We ran r²SCAN on beta-barium metaphosphate (T = 300 K) and found that its median group speed of heat-carrying modes in the direction of best heat conduction is 1.7 km s⁻¹ and its τ_median of heat carriers along the axis of largest κ is 2.0 ps.